Computed values

## monoclinic AlGa2Te3 (C2/m)
r²SCAN with spin-orbit coupling results
signed inversion gap at the r2SCAN level (positive if normal, negative if inverted): 1.25 eV